Simulation summary

Ba$_{2}$HfS$_{2}$Se$_{2}$ (space group I4/mmm, #139) by DFT-r2SCAN -> conventional cell volume 403.1 Å³, number of atoms in the cell 14
Be2Zn3Se4Te (space group R3m) by DFT-HSE06 -> conventional cell volume (hexagonal axes) 653.4 Å³, number of formula units Z 3, volume per atom 21.78 Å³
Zr$_{3}$Ni$_{2}$Ga (space group P4/mmm, #123) by HISS -> conventional cell volume 102.3 Å³, number of atoms in the cell 6
Y$_{2}$CoNiSn (space group Pm, #6) by DFT-PBEsol -> conventional cell volume 97.30 Å³, number of atoms in the cell 5
AlTaCSi (space group R3m) by DFT-r2SCAN -> conventional cell volume (hexagonal axes) 157.7 Å³, number of formula units Z 3
Mg$_{3}$Na$_{2}$P$_{2}$S (space group P4/mmm, #123) by DFT-r2SCAN -> conventional cell volume (Z = 1) 151.9 Å³
La$_{4}$Ru$_{11}$Rh$_{4}$GeAs$_{48}$ (space group R$\bar{3}$, #148) by DFT-r2SCAN -> conventional cell volume (hexagonal axes, 204 atoms) 3790 Å³, volume per atom 18.58 Å³
RbNaSmNbO$_{5}$ (space group P4/nmm, #129) by DFT-r2SCAN -> conventional cell volume (18 atoms) 271.3 Å³